Simulation summary

Calculations on Li2NiCoO4 (space group Imma, #74) with r2SCAN+U yield a formation energy of -1.6 eV per atom. Calculations on SrCaRe2O6 (space group Pmn2_1, #31) with r2SCAN meta-GGA yield a formation energy of -2.3 eV per atom. Calculations on ZnCd3O4 (space group Pm-3m, #221) with rSCAN (remark: doubtful: it includes the strain energy of another functional's geometry) yield a formation energy of -1.3 eV per atom. With r2SCAN meta-GGA, we obtain for Mn2TlSbTe (space group I4_1md, #109) a formation energy of -0.3 eV per atom. With r2SCAN meta-GGA, we obtain for Na2W2Re2O13 (space group I4/mmm, #139) a formation energy of -2.0 eV per atom. With r2SCAN meta-GGA, we obtain for Ti4N3H (space group Pm-3m, #221) a formation energy of -1.5 eV per atom. With r2SCAN0, we obtain for Cs2CaCl4 (space group I4/mmm, #139) a formation energy of -2.6 eV per atom. Calculations on LuAl (space group Pbcm, #57) with r2SCAN+rVV10 yield a formation energy of -0.4 eV per atom. Calculations on CrVO5 (space group Pnma, #62) with r2SCAN+rVV10 yield a formation energy of -2.2 eV per atom. With HSEsol, we obtain for paraelectric antimony sulfoiodide a formation energy of -0.3 eV per atom. Experimentally, SbSI (phase not stated) has a formation enthalpy of -25.4 kcal/mol (vapour pressure measurement). With PET-OMAD-S (machine-learned potential), we obtain for BaScGeH (space group P-6m2, #187) a formation energy of -0.6 eV per atom. With r2SCAN meta-GGA, we obtain for Rb4CdO3 (space group C2/m, #12) a formation energy of -1.1 eV per atom. Calculations on diyttrium carbide (space group Fd-3m, #227) with r2SCAN+rVV10 yield a formation energy of -0.4 eV per atom. With r2SCAN+rVV10, we obtain for Li5Cu2Si2 (space group P-3m1, #164) a formation energy of -0.3 eV per atom. With r2SCAN+D4, we obtain for (HClO)(Cl2) (space group P2_1/c, #14) a formation energy of -0.3 eV per atom. With r2SCAN+rVV10, we obtain for MnPtO3 (space group R3c) a formation energy of -1.2 eV per atom.